First-principles data

When the 121Sb Mössbauer spectrum of YSb4Te7 (space group P-3m1, no. 164) is calculated with r2SCAN+rVV10, the mean isomer shift against InSb is -5.86 mm/s.
When the 121Sb Mössbauer spectrum of BiSn5Sb4 (space group I4/mmm, no. 139) is calculated with r2SCAN+rVV10, the mean isomer shift against InSb is -1.38 mm/s.
We ran r2SCAN+rVV10 on the 121Sb Mössbauer spectrum of ZnSb2O3Cl2 (space group Pnma, no. 62) and found that its mean isomer shift against InSb is -4.05 mm/s.
We ran DFT (r2SCAN) on the 121Sb Mössbauer spectrum of Nb3Ni5Sb5 (space group C2) and found that its mean isomer shift against InSb is 1.85 mm/s.
When the 121Sb Mössbauer spectrum of HfYCa2Sb4 (space group P2/m, no. 10) is calculated with r2SCAN+rVV10, the mean isomer shift against InSb is 1.06 mm/s.
When the 121Sb Mössbauer spectrum of DyCa3Sb3 (space group Cc, no. 9) is calculated with r2SCAN+rVV10, the mean isomer shift against InSb is 1.49 mm/s.
When the 121Sb Mössbauer spectrum of BaLiSbSe3 (space group Pbam, no. 55) is calculated with r2SCAN+rVV10, the mean isomer shift against InSb is -3.36 mm/s.
When the 121Sb Mössbauer spectrum of Ti3Sb2 (space group Pnma) is calculated with DFT (r2SCAN), the mean isomer shift against InSb is 1.72 mm/s.
When the 121Sb Mössbauer spectrum of La5Sb4S (space group Immm, no. 71) is calculated with r2SCAN+rVV10, the mean isomer shift against InSb is 1.07 mm/s.